Computed values

[HSE06] orthorhombic F2La2NiO3 in Cccm: electronic permittivity = 3.78, refractive index = 1.94, birefringence = 0.045, reflectance below the gap = 0.103, electronic polarisability = 12.2 Å³ per formula unit
[HSE06] monoclinic CaCrF5 in P2_1/c: electronic permittivity = 2.18, refractive index = 1.48, birefringence = 0.014, reflectance below the gap = 0.037, electronic polarisability = 6.53 Å³ per formula unit
[r2SCAN] LaCuS2 in P21/c: electronic permittivity = 8.23, ionic permittivity = 10.3, refractive index = 2.87, birefringence = 0.139, reflectance below the gap = 0.233, electronic polarisability = 14.0 Å³ per formula unit
[r2SCAN and r2SCAN+rVV10] rhombohedral GaSiTe in R-3m: electronic permittivity = 9.37, ionic permittivity = 1.31, refractive index = 3.06, birefringence = 0.379, reflectance below the gap = 0.257, electronic polarisability = 14.0 Å³ per formula unit
[r2SCAN] BiInAl2S6 in C2/c: electronic permittivity = 6.74, ionic permittivity = 9.46, refractive index = 2.60, birefringence = 0.117, reflectance below the gap = 0.197, electronic polarisability = 36.2 Å³ per formula unit
[r2SCAN] tetragonal cuprous tetrachloroaluminate in P-42c: electronic permittivity = 2.91, ionic permittivity = 1.60, refractive index = 1.71, birefringence = 0.039, reflectance below the gap = 0.068, electronic polarisability = 13.7 Å³ per formula unit
[HSE06] triclinic H7Na5O18Se4 in P-1: electronic permittivity = 2.37, refractive index = 1.54, birefringence = 0.061, reflectance below the gap = 0.045, electronic polarisability = 29.9 Å³ per formula unit
[r2SCAN and r2SCAN+rVV10] monoclinic BaP2 in P2_1/c: electronic permittivity = 9.44, refractive index = 3.07, birefringence = 0.525, reflectance below the gap = 0.259, electronic polarisability = 14.1 Å³ per formula unit, highest polar longitudinal frequency = 421 cm-1
[HSE06] orthorhombic magnesium selenite in Pnma: electronic permittivity = 3.41, refractive index = 1.85, birefringence = 0.143, reflectance below the gap = 0.088, electronic polarisability = 6.05 Å³ per formula unit
[HSE06] orthorhombic NbO8Te2Y in Cmce: electronic permittivity = 4.31, refractive index = 2.08, birefringence = 0.178, reflectance below the gap = 0.122, electronic polarisability = 21.0 Å³ per formula unit
[HSE06] monoclinic Cr4FeMgO8 in Cm: electronic permittivity = 4.41, refractive index = 2.10, birefringence = 0.075, reflectance below the gap = 0.126, electronic polarisability = 18.6 Å³ per formula unit
[HSE06] orthorhombic AlO6Sc3 in Cmc2_1: electronic permittivity = 3.89, refractive index = 1.97, birefringence = 0.027, reflectance below the gap = 0.107, electronic polarisability = 12.7 Å³ per formula unit
[r2SCANh] monoclinic GaO5SrTa in C2/c: electronic permittivity = 3.71, lowest optical vibration at Γ = 66 cm⁻¹, highest vibration at Γ, with the longitudinal shift = 926 cm⁻¹
[HSE06] trigonal AgBaF6Y in P-31c: electronic permittivity = 2.10, refractive index = 1.45, birefringence = 0.029, reflectance below the gap = 0.034, electronic polarisability = 11.2 Å³ per formula unit
[r2SCAN and r2SCAN+rVV10] tetragonal GeHgTe4Tl2 in I-42m: electronic permittivity = 14.0, ionic permittivity = 15.9, refractive index = 3.75, birefringence = 0.202, reflectance below the gap = 0.335, electronic polarisability = 49.0 Å³ per formula unit
[r2SCAN and r2SCAN+rVV10] anti-PbCl2-type dicesium selenide: electronic permittivity = 3.85, ionic permittivity = 4.80, refractive index = 1.96, birefringence = 0.032, reflectance below the gap = 0.106, electronic polarisability = 14.9 Å³ per formula unit
[r2SCAN+rVV10 shifted to the HSE06 gap] triclinic AsBrF6Pd in P1: electronic permittivity = 8.79, birefringence at long wavelengths = 2.967, birefringence at 589 nm = 1.113, onset of direct absorption at 1 per μm = 1.52 eV, calculated onset above band gap = 0.12 eV
[r2SCAN] orthorhombic CaO2Zn in Pnma: electronic permittivity = 4.02, ionic permittivity = 15.9, refractive index = 2.01, birefringence = 0.015, reflectance below the gap = 0.112, electronic polarisability = 5.70 Å³ per formula unit
[HSE06] trigonal Ba3Co3O14P2Te in P321: electronic permittivity = 3.14, refractive index = 1.77, birefringence = 0.042, reflectance below the gap = 0.077, electronic polarisability = 33.0 Å³ per formula unit
[r2SCAN] monoclinic Ge2O6Si in C2/c: electronic permittivity = 2.49, ionic permittivity = 2.21, refractive index = 1.58, birefringence = 0.038, reflectance below the gap = 0.050, electronic polarisability = 10.7 Å³ per formula unit
[HSE06] TlTmS2 in R-3m: electronic permittivity = 6.46, refractive index = 2.54, birefringence = 0.142, reflectance below the gap = 0.190, electronic polarisability = 15.3 Å³ per formula unit
[r2SCAN] orthorhombic BiF6La in Amm2: electronic permittivity = 3.04, lowest optical vibration at Γ = -27 cm⁻¹, highest vibration at Γ, with the longitudinal shift = 460 cm⁻¹
[r2SCAN] Ca4P6N12S in I-43m: electronic permittivity = 3.78, ionic permittivity = 7.09, refractive index = 1.94, birefringence = 0.000, reflectance below the gap = 0.103, electronic polarisability = 37.3 Å³ per formula unit
[PBE+D3] rock-salt rubidium bromide: electronic permittivity = 2.53 [measured: electronic permittivity 2.33 (NaCl structure, square of refractive index)]
[r2SCAN] hexagonal neodymium trihydroxide: electronic permittivity = 3.16, refractive index = 1.78, birefringence = 0.059, reflectance below the gap = 0.078, electronic polarisability = 6.69 Å³ per formula unit, highest polar longitudinal frequency = 3805 cm-1
[HSE06] monoclinic TbAg(C2O4)(SO4)·H2O in C2/m: electronic permittivity = 2.72, refractive index = 1.65, birefringence = 0.092, reflectance below the gap = 0.060, electronic polarisability = 16.4 Å³ per formula unit
[HSE06] trigonal BaO3Sr2 in P-3m1: electronic permittivity = 3.50, refractive index = 1.87, birefringence = 0.001, reflectance below the gap = 0.092, electronic polarisability = 12.0 Å³ per formula unit
[r2SCAN] trigonal F6MgPd in P-31c: electronic permittivity = 2.79, ionic permittivity = 2.34, refractive index = 1.67, birefringence = 0.011, reflectance below the gap = 0.063, electronic polarisability = 8.37 Å³ per formula unit
[r2SCAN+rVV10 and HSE06] tetragonal CuInMn2Se4 in I-42m: electronic permittivity = 6.50, ionic permittivity = 2.50, refractive index = 2.55, birefringence = 0.020, reflectance below the gap = 0.191, electronic polarisability = 30.0 Å³ per formula unit
[HSE06] monoclinic Ag4CdGe2S7 in Cc: electronic permittivity = 5.96, refractive index = 2.44, birefringence = 0.081, reflectance below the gap = 0.175, electronic polarisability = 47.2 Å³ per formula unit
[r2SCAN and r2SCAN+rVV10] tetragonal HgSe2Zn in I-42d: electronic permittivity = 8.96, ionic permittivity = 7.07, refractive index = 2.99, birefringence = 0.040, reflectance below the gap = 0.249, electronic polarisability = 17.6 Å³ per formula unit
[HSE06, on the structure from r2SCAN+U] orthorhombic CaCrO4Pr in Cmc2_1: electronic permittivity = 4.34